In experiments on Al2Ce (Fd-3m), the ordered moment is 0.8 μB (for Ce, approximate amplitude of sinusoidally modulated moment (spin density wave)). When C15 Al2Ce is calculated with MS2, the Ce spin moment is 0.91 μ_B.